Calculated properties

According to DFT (r2SCAN), Ge<sub>2</sub>Mn<sub>7</sub>Si in #139 has a unit-cell volume (Z = 2) of 271.0 Å³.

At the PET-OMat-S (machine-learned potential) level, Ru3CoAl6 in P3m1 shows a cell volume of 151.9 Å³ and a number of formula units Z of 1.

According to DFT (r2SCAN), Ge<sub>2</sub>ReVZr<sub>2</sub> in #115 has a cell volume (Z = 1) of 101.8 Å³.

At the r2SCAN+D3(BJ) level, CsNbRb<sub>2</sub>Se<sub>3</sub>Te in #8 shows a unit cell volume (16 atoms) of 618.3 Å³.

At the DFT (r2SCAN) level, B1 quicklime shows a volume of the conventional unit cell (8 atoms) of 111.2 Å³.

According to RPBE+D3, trigonal selenium (remark: doubtful: it relaxed to a cell whose proportions differ from the given one's by over 8%) has a unit-cell volume (3 atoms) of 83.96 Å³.

According to DFT (r2SCAN), AlLaMo<sub>2</sub>O<sub>6</sub> in #12 has a cell volume of 262.2 Å³, a number of formula units Z of 2 and a volume per atom of 13.11 Å³.

According to DFT-LDA, CsLiS<sub>2</sub>Zn in #15 has a conventional cell volume (20 atoms) of 434.7 Å³.